First-principles data

crystal  symmetry  functional  remark  result
Hf2AuAl3  R-3m  vdW-DF-cx  -  volume of the conventional unit cell (hexagonal axes) 308.0 Å³; number of formula units Z 3
PtPdNi2SiGe3  Pm  GGA-PBEsol  -  volume of the conventional unit cell (Z = 1) 114.1 Å³
ordered Sc0.5Ga0.5N  Fd-3m  PET-OMAD-S (machine-learned potential)  -  volume of the conventional unit cell (64 atoms) 658.6 Å³
YBi2O4I  P4/mmm  r2SCAN+rVV10  -  volume of the conventional unit cell (Z = 1) 145.9 Å³
GaAlP2  P3m1  SCAN  -  volume of the conventional unit cell 82.01 Å³; number of atoms in the cell 4
NbWFe2Ga4Ge4  I-42m  MACE-MPA-0 (machine-learned potential)  not the ground state  volume of the conventional unit cell 381.2 Å³; number of atoms in the cell 24
VNi4Pd3  I4/mmm  r²SCAN  -  volume of the conventional unit cell (Z = 2) 198.7 Å³
alpha-Ti  P63/mmc  SevenNet-l3i5 (machine-learned potential)  -  volume of the conventional unit cell (2 atoms) 34.73 Å³; volume per atom 17.37 Å³
Sr3Zn2Ga4  P-6m2  r²SCAN  -  volume of the conventional unit cell 461.9 Å³; number of formula units Z 2; volume per atom 25.66 Å³
MnGe2  I4/mcm  GGA-PBEsol  -  volume of the conventional unit cell 170.5 Å³; number of atoms in the cell 12
Ir2Pt2Cu  P-3m1  r²SCAN  -  volume of the conventional unit cell (5 atoms) 71.15 Å³
LiAg2NbSe4  P-42m  HSE  -  volume of the conventional unit cell 244.9 Å³; number of formula units Z 1; volume per atom 30.62 Å³
BaLa7SbAs5S2  Pmma  r2SCAN+rVV10  -  volume of the conventional unit cell 956.5 Å³; number of formula units Z 2; volume per atom 29.89 Å³
CrRh3As4  Pm  r²SCAN  -  volume of the conventional unit cell (Z = 1) 125.0 Å³
NiSc2RuTe2  I-42d  r2SCAN+rVV10  -  volume of the conventional unit cell (Z = 4) 467.8 Å³; volume per atom 19.49 Å³
PbMnSn2Cl8  P-1  r2SCAN+U+rVV10  -  volume of the conventional unit cell 335.0 Å³; number of atoms in the cell 12
rocksalt SrO  Fm-3m  GGA-PBEsol  -  volume of the conventional unit cell (8 atoms) 134.5 Å³; volume per atom 16.81 Å³
L10-ordered MnGa  -  GGA-PBE  -  volume of the conventional unit cell 26.96 Å³; number of formula units Z 1
Ca3Mg  Fm-3m  PET-OMat-S (machine-learned potential)  -  volume of the conventional unit cell 569.3 Å³; number of atoms in the cell 16; volume per atom 35.58 Å³
Pd2Si  P-62m  DFT-LDA  -  volume of the conventional unit cell (9 atoms) 122.0 Å³; volume per atom 13.56 Å³
V6NiPd  Pm-3  GGA-PBEsol  -  volume of the conventional unit cell (8 atoms) 102.8 Å³
Ce3Ga3Ge2O10S3  P-62c  optB88-vdW  -  volume of the conventional unit cell (Z = 2) 663.6 Å³
CoSiP2  C2  HSE  -  volume of the conventional unit cell (8 atoms) 129.7 Å³
YSc2Cu3O6  C2/m  AM05  -  volume of the conventional unit cell 322.9 Å³; number of atoms in the cell 24